## L21 Ni2HfGa
BLYP results
cell volume V (Z = 4): 235.7 Å³

## triclinic CeHf7O16 [P1, #1]
DFT-r2SCAN results
cell volume V (Z = 1): 275.3 Å³

## triclinic Al4B2N2AsP3 [P1, #1]
DFT-PBEsol results
cell volume V: 170.1 Å³
number of formula units Z: 1

## monoclinic Sn2PtS3Se3 [Cm, #8]
DFT (LDA) results
remark: doubtful: it relaxed to a cell whose proportions differ from the given one's by over 8%
cell volume V (18 atoms): 388.4 Å³

## monoclinic Mg2HfAs [Pm, #6]
r2SCAN+rVV10 results
cell volume V: 1687 Å³
number of formula units Z: 20
volume per atom: 21.09 Å³

## orthorhombic MgIn2SnAs4 [Aem2, #39]
DFT-HSE06 results
cell volume V (32 atoms): 895.0 Å³

## LiAgPb2Te2F2 [P-4m2]
PET-MAD-S 1.6 (machine-learned potential) results
cell volume V: 179.8 Å³
number of formula units Z: 1

## MgNi2Cu3 [R-3m]
MACE-MPA-0 (machine-learned potential) results
cell volume V (hexagonal axes, Z = 6): 444.0 Å³

## alpha-MnS [Fm-3m]
rev-vdW-DF2 results
cell volume V: 130.3 Å³
number of formula units Z: 4

## orthorhombic RbZn2AsTe [Pnma, #62]
DFT-HSE06 results
cell volume V: 539.8 Å³
number of atoms in the cell: 20
volume per atom: 26.99 Å³

## Mn2Ni5Ge [P4/mmm]
DFT-r2SCAN results
cell volume V: 91.60 Å³
number of formula units Z: 1

## Ti4N [Cmmm]
DFT-PBEsol results
cell volume V (Z = 2): 142.2 Å³
volume per atom: 14.22 Å³

## orthorhombic SbAl4PAs4 [Imm2, #44]
DFT-PBEsol results
cell volume V (20 atoms): 483.2 Å³

## tetragonal InAl4Sb3As2 [I-4m2, #119]
DFT-PBEsol results
cell volume V: 552.1 Å³
number of formula units Z: 2
volume per atom: 27.60 Å³